Compound  Symmetry  Method  Remark  Result
galaxite (Al₂MnO₄)  -  revPBE+D3  D3 may have made this false  unit cell volume 552.7 Å³; number of formula units Z 8
AlCr₆Si  P4/mmm  PBEsol  doubtful  unit cell volume (Z = 1) 94.48 Å³